Formula; Space group; Method; Result
H4 Mg1 Rb2; Pnma, No. 62; DD-RSH-CAM with spin-orbit coupling; theoretical minimum direct energy gap less the fundamental gap with the dielectric-dependent range-separated hybrid DD-RSH-CAM 0.03 eV
LiIrZnAl; F-43m; PBEsol; "ρ_calc 9.08 g/cm³; N(EF) 0.32 per eV per atom"